Simulation summary

* cubic magnesium peroxide (MgO2) [#205], biaxial ε_∥ = -2%, (001) plane: G0W0+BSE E_B of the lowest-lying direct exciton 3.333 eV, lowest dipole-allowed exciton energy 7.747 eV, 589 nm refractive index with excitonic contributions included 1.639
* cubic lutetium pyrosilicate (Lu2Si2O7) [#227], cell parameters taken from Sc2Si2O7: HSE06+BSE (remark: doubtful) E_B of the lowest-lying direct exciton 1.205 eV, lowest dipole-allowed exciton energy 6.227 eV, 589 nm refractive index with excitonic contributions included 1.994 [experimental value: Lu2Si2O7 (C2/m): refractive index = 1.74 (Ce-doped)]
* rhombohedral F4 H1 Li5 [#166], +3% biaxial (0001) strain at constant perpendicular cell length: HSE06+BSE E_B of the lowest-lying direct exciton 1.817 eV, lowest dipole-allowed exciton energy 5.060 eV, 589 nm refractive index with excitonic contributions included 1.597
* CuCN [R3m]: G0W0+BSE E_B of the lowest-lying direct exciton 1.205 eV, lowest dipole-allowed exciton energy 3.525 eV, 589 nm refractive index with excitonic contributions included 2.072 [experimental value: CuCN (phase not stated): refractive index = 1.73 (at 589 nm, least principal value)]
* tetragonal carbon disulfide (CS2) [#136], under 4.5 GPa: HSE06+BSE E_B of the lowest-lying direct exciton 0.995 eV, lowest dipole-allowed exciton energy 2.274 eV
* orthorhombic tantalum pentoxide (Ta2O5) [#65], relaxed from Cmmm: HSE06+BSE E_B of the lowest-lying direct exciton 0.504 eV, 589 nm refractive index with excitonic contributions included 2.347 [experimental value: Ta2O5 (phase not stated): refractive index = 2.27 (at 488 nm)]
* rhombohedral Ca1 Cl3 I1 Sr1 [#160]: HSE06+BSE E_B of the lowest-lying direct exciton 0.675 eV, 589 nm refractive index with excitonic contributions included 1.960
* orthorhombic lithium oxide (Li2O) [#62], +2.4% biaxial (001) strain at constant perpendicular cell length: HSE06+BSE E_B of the lowest-lying direct exciton 0.910 eV, lowest dipole-allowed exciton energy 6.194 eV, 589 nm refractive index with excitonic contributions included 1.819 [experimental value: unstrained Li2O (Fm-3m): refractive index = 1.644 (at 589.3 nm, 293 K)]